DFT results

r2SCAN, with independent particles gives D019 Fe3Sn (#194) a k (film, λ = 193 nm) of 2.12, a Re(ñ) of the film at 193 nm of 2.08 and a thickness for OD 3 at 193 nm of 50 nm.
r2SCAN+U with the gap of HSE06, with independent particles gives monoclinic Cu2TaNbO6 (#12) a k (film, λ = 193 nm) of 1.38 and a Re(ñ) of the film at 193 nm of 2.13.
r2SCAN, with independent particles predicts that tetragonal Mn2Ga3 (#83) has a k (film, λ = 193 nm) of 2.68 and a Re(ñ) of the film at 193 nm of 1.20.
r2SCAN+rVV10, with independent particles predicts that BiInS2 (P63/mmc) has a k (film, λ = 193 nm) of 1.67 and a Re(ñ) of the film at 193 nm of 1.85.
r2SCAN+D4, with independent particles gives rhombohedral elemental antimony (#166) a k (film, λ = 193 nm) of 1.87 and a Re(ñ) of the film at 193 nm of 0.75.
r2SCAN+rVV10, with independent particles gives orthorhombic Ac5Sb4Te (#71) a k (film, λ = 193 nm) of 2.15 and a Re(ñ) of the film at 193 nm of 1.30.
r2SCAN, with independent particles gives tetragonal Fe8Si (#139) a k (film, λ = 193 nm) of 1.60, a Re(ñ) of the film at 193 nm of 1.42 and a thickness for OD 3 at 193 nm of 68 nm.